DFT results

With MACE-MPA-0 (machine-learned potential), we obtain for CoNiB (space group Fmmm) a unit cell volume of 208.2 Å³ and a number of atoms in the cell of 24.
With SevenNet-0 (machine-learned potential), we obtain for AlRuLa2O6 (space group R-3) a unit cell volume (hexagonal axes, 30 atoms) of 360.7 Å³.
Calculations on NaInO2 (space group R-3m) with LDA+U yield a cell volume V (hexagonal axes) of 176.4 Å³ and a number of formula units Z of 3.
Calculations on Al2Ga3P5 (space group Cm) with PET-OMAD-S (machine-learned potential) yield a volume of the conventional unit cell of 405.1 Å³ and a number of formula units Z of 2.
Calculations on Sn2NbS3Se3 (space group P3m1) with rev-vdW-DF2 yield a unit cell volume of 209.3 Å³ and a number of formula units Z of 1.
With SCAN+rVV10, we obtain for Sn3Ge2Si3 (space group P3m1) a cell volume of 203.6 Å³ and a number of formula units Z of 1.
Calculations on Co2MoB4 (space group Immm) with BEEF-vdW yield a cell volume (14 atoms) of 115.7 Å³ and a volume per atom of 8.261 Å³.
Calculations on Ni9Al2Si (space group P4/mmm) with r2SCAN meta-GGA yield a unit-cell volume of 129.2 Å³, a number of atoms in the cell of 12 and a volume per atom of 10.77 Å³.
With rVV10, we obtain for C10H10Au2Cl2N2S2 (space group P-1) a unit cell volume of 743.7 Å³, a number of atoms in the cell of 56 and a volume per atom of 13.28 Å³.
Calculations on B1 silver monobromide with r2SCAN meta-GGA yield a unit cell volume of 193.6 Å³, a number of atoms in the cell of 8 and a volume per atom of 24.20 Å³.
Calculations on SiGe7 (space group Pmm2) with GFN1-xTB (tight binding) yield a volume of the conventional unit cell of 192.3 Å³ and a number of formula units Z of 1.
Calculations on Au4BP (space group P4/mmm) with GGA-PBEsol yield a unit cell volume of 97.84 Å³ and a number of formula units Z of 1.